DFT results

formula & space group & functional & result \\
\hline
FeSi-type PtGa & - & r2SCAN & volume of the unit cell (8 atoms) 119.0 Å³; volume per atom 14.88 Å³ \\
cubic NbRu$_2$Ag & Fm$\bar{3}$m & SevenNet-l3i5 (machine-learned potential) & conventional cell volume 256.5 Å³; number of formula units Z 4; volume per atom 16.03 Å³ \\
tetragonal GaBN$_2$ & P$\bar{4}$m2 & PBEsol & cell volume V (4 atoms) 33.43 Å³ \\
orthorhombic BiIrS & Pca2$_1$ & r2SCAN+D4 & unit-cell volume (12 atoms) 235.0 Å³ \\
orthorhombic HfAu$_4$Ga & Cmmm & r2SCAN & conventional cell volume 211.8 Å³; number of atoms in the cell 12 \\
hexagonal BaZnSi & P6$_3$/mmc & PET-OMat-S (machine-learned potential) & cell volume (6 atoms) 164.2 Å³; volume per atom 27.37 Å³ \\
trigonal CdPb$_2$Se$_3$ & P$\bar{3}$m1 & PBEsol & cell volume V (Z = 1) 157.4 Å³ \\
orthorhombic TiCr$_3$ & Immm & r2SCAN+rVV10 & cell volume V (8 atoms) 98.56 Å³ \\
orthorhombic Ba$_2$P & Pnnm & WC & cell volume V (6 atoms) 261.5 Å³ \\
BaSbO3 & P-1 & vdW-DF2 & cell volume V 164.8 Å³; number of formula units Z 2 \\
Cs5AuO2Te & P4/mmm & PBEsol & unit cell volume (9 atoms) 339.0 Å³; volume per atom 37.66 Å³ \\
Sr2TiVO6 & I4/mmm & r2SCAN+U & conventional cell volume (20 atoms) 234.6 Å³ \\
Mn3Pd2Ge4 & Pm & r2SCAN & volume of the unit cell (Z = 1) 146.4 Å³ \\
GaAsS4 & No. 82 & r2SCAN+D4 & volume of the conventional unit cell (Z = 2) 280.8 Å³ \\
Sr2Al2TiO7 & P-421m & r2SCAN & cell volume (Z = 2) 342.0 Å³; volume per atom 14.25 Å³ \\
cubic Ca$_2$TiPbO$_6$ & Fm$\bar{3}$m & r2SCAN & unit cell volume (Z = 4) 519.2 Å³ \\